DFT results

According to DFT-PBEsol, Li₂CrOF₅ (Cm, #8) (remark: without LO-TO splitting) has a top zone-centre optical mode of 1067 cm^-1.
At the DFT (r2SCAN) level, Ni6Rh5Pt (Immm) shows a Fermi-level DOS projected onto Ni 3d orbitals (per eV per Ni atom) of 1.01, a Fermi-level DOS projected onto Rh 4d orbitals (per eV per Rh atom) of 0.95 and a Fermi-level DOS projected onto Pt 5d orbitals (per eV per Pt atom) of 0.66.
According to HSE06+SOC, holes in SrAlSiN3 (P21) has an absolute Seebeck coefficient S(T = 300 K) at doping level N = 1e+18 cm⁻³ of 522 μV/K, an absolute Seebeck coefficient S(T = 300 K) at doping level N = 1e+19 cm⁻³ of 325 μV/K, an absolute Seebeck coefficient S(T = 300 K) at doping level N = 1e+20 cm⁻³ of 143 μV/K and an absolute Seebeck coefficient S(T = 300 K) at doping level N = 1e+21 cm⁻³ of 45 μV/K.
According to DFT (r2SCAN), Ag₇S₅ (C2/m, #12) has a product of resistivity and electron mean free path along the least favourable axis of 157 ×10⁻¹⁶ Ω m².
At the r²SCAN+rVV10 level, NdH₂I (R3̄m, #166) shows an electric field gradient Vzz at I of 8.09 ×10²¹ V/m², a (Vxx − Vyy)/Vzz at the I site of 0.00, an absolute value of the nuclear quadrupole coupling constant of iodine of 135 MHz and a max. NQR freq. (I) of 40.4 MHz.
At the DFT (r2SCAN) level, Ca2Pt2Ge (C2/c) shows an average Bader volume of Ca of 13.8 Å³, an average Bader volume of Pt of 27.7 Å³ and an average Bader volume of Ge of 22.2 Å³.
At the DFT (r2SCAN) level, Hf36Cl (P-3m1) (no spin) shows a calculated band-gap energy of 0.00 eV.
According to DFT (r2SCAN), ordered CdSe₀.₂₅S₀.₇₅ (P4̄3m, #215) has a G of 17 GPa and an E of 46 GPa.